Simulation summary

| Formula | Symmetry | Method | Result |
|---|---|---|---|
| Pd4CuH2 | I4/m | r²SCAN | volume of the conventional unit cell 158.3 Å³; number of formula units Z 2 |
| NaTlAg2Te2 | P-3m1 | WC | volume of the conventional unit cell (Z = 1) 162.0 Å³ |
| UBi₂O₆ | P3̄m1, No. 164 | HSE | volume of the conventional unit cell (9 atoms) 123.4 Å³; volume per atom 13.71 Å³ |
| tricalcium aluminate | I4/mmm, No. 139 | r²SCAN | volume of the conventional unit cell 252.3 Å³; number of formula units Z 2 |
| cubic strontium zirconate | Pm3̄m, No. 221 | PET-OMAD-S (machine-learned potential) | volume of the conventional unit cell 70.34 Å³; number of atoms in the cell 5 |
| NaSb | P2₁/c, No. 14 | GGA-PBE | volume of the conventional unit cell (16 atoms) 487.8 Å³; volume per atom 30.49 Å³ |
| CsCl-type cesium auride | Pm3̄m, No. 221 | HSEsol | volume of the conventional unit cell (Z = 1) 75.30 Å³; volume per atom 37.65 Å³ |
| Zr₅Te₄ | I4/m, No. 87 | GGA-PBEsol | volume of the conventional unit cell 435.1 Å³; number of atoms in the cell 18 |
| AlCu | R3̄m, No. 166 | PET-MAD-S 1.6 (machine-learned potential) | volume of the conventional unit cell (hexagonal axes) 80.22 Å³; number of atoms in the cell 6 |
| HfZr₂Al | Fm3̄m, No. 225 | GGA-PBE | volume of the conventional unit cell (16 atoms) 333.9 Å³ |
| SrRh2Sb2 | I4/mmm | r2SCAN+rVV10 | volume of the conventional unit cell 225.0 Å³; number of formula units Z 2 |
| PtTaSe₄ | C2/m, No. 12 | rev-vdW-DF2 | volume of the conventional unit cell (12 atoms) 270.2 Å³; volume per atom 22.52 Å³ |